crystal; space group; functional; result
γ-indium monoselenide; -; r2SCAN+D4; "volume of the conventional unit cell (hexagonal axes) 358.1 Å³; number of atoms in the cell 12"
BeZnS2; Pmc21; r2SCAN+SOC; "unit cell volume (8 atoms) 135.0 Å³; volume per atom 16.88 Å³"
α-tin; -; r²SCAN; cell volume V (8 atoms) 282.9 Å³
Ba2Cu3O4Cl2; I4/mmm; SevenNet-0 (machine-learned potential); "unit cell volume 446.2 Å³; number of atoms in the cell 22"
Bi5Al2O12; C2/m; r²SCAN; "volume of the unit cell (38 atoms) 500.5 Å³; volume per atom 13.17 Å³"
As3S3O2; I4/mmm; SevenNet-0+D3(BJ) (machine-learned potential); cell volume V (Z = 4) 519.3 Å³
Mg2AuCu; Fm-3m; GGA-PBEsol; "unit-cell volume 258.9 Å³; number of atoms in the cell 16"
Hf2TiSnSe8; C2/m; HSE06+D3(BJ); "unit-cell volume (24 atoms) 557.5 Å³; volume per atom 23.23 Å³"
ZrTaZn; Imma; GGA-PBEsol; unit cell volume (Z = 4) 217.4 Å³
LiCdAlTe3; Cm; GGA-PBEsol; cell volume (12 atoms) 371.2 Å³
antimony trifluoride; Ama2; SCAN; volume of the conventional unit cell (16 atoms) 255.2 Å³
Cs2KInBr6; P21/c; r2SCAN+rVV10; volume of the unit cell (20 atoms) 743.6 Å³